Calculated properties

PaMnCSb (space group P4/nmm), temperature: 300 | r²SCAN | r2SCAN BTE 4ph share of heat-carrying phonon scattering at T = 300 K 7.4 % | phonon MFP at 50% of cumulative κ_L at 300 K from the Boltzmann transport equation with r2SCAN 29.5 nm